Calculated properties

Ag2CdGeS2Se2 [Fmm2]
functional: SevenNet-l3i5 (machine-learned potential)
conventional cell volume (32 atoms): 816.1 Å³

tetragonal Mg2Rh3In [P4/mmm]
functional: DFT-PBEsol
unit cell volume (6 atoms): 91.04 Å³

cubic ZnCu [Fd-3m]
functional: SevenNet-0 (machine-learned potential)
unit cell volume: 420.1 Å³
number of atoms in the cell: 32
volume per atom: 13.13 Å³

SrO2 [I4/mmm]
functional: optB86b-vdW
cell volume (Z = 2): 83.58 Å³